First-principles data

When MnFe4Co2Ni3 in P4mm is calculated with r²SCAN (remark: another spin order may be lower), the magnetic moment is 19.96 μB/formula unit. When monoclinic LuY9Co8Al6 in Pm, no. 6 is calculated with r²SCAN, the magnetic moment is 0.16 μB/formula unit.